Crystal & Space group & Case & Method & Density of electronic states g(E) within roughly 0.2 eV on either side of the Fermi level [states/eV per atom] & Modulus of rigidity (Hill average) [GPa] & E_VRH [GPa] & Elastic modulus C11 [GPa] & Elastic modulus C12 [GPa] & Elastic modulus C13 [GPa] \\
\hline
Al4Ca2Ga3Li & P-4m2 & on the lattice of Ca2CuGa3Al4 & DFT (PBEsol) & 0.229 & 43.06 & 106.2 & 111.4 & 41.20 & 38.57 \\